Computed values

CdAsP (Pna21)
functional: an optimally tuned hybrid (PBE-based, with a spin-orbit correction)
offset of the lowest direct gap above the band gap, calculated with the optimally tuned hybrid: 0.12 eV

BaGa2SiS6 (P1)
functional: an optimally tuned hybrid (PBE-based, with a spin-orbit correction)
offset of the lowest direct gap above the band gap, calculated with the optimally tuned hybrid: 0.13 eV